crystal & symmetry & functional & 2p orbital population per C atom (occupied states) & occupied C 2p band centre relative to the VBM [eV] & 1s orbital population per H atom (occupied states) & occupied H 1s band centre relative to the VBM [eV] & 2p orbital population per O atom (occupied states) & occupied O 2p band centre relative to the VBM [eV] \\
\hline
C4H6O3 & P21/c & r²SCAN+rVV10 & 2.6 & -4.42 & 0.7 & -4.31 & 4.6 & -3.05 \\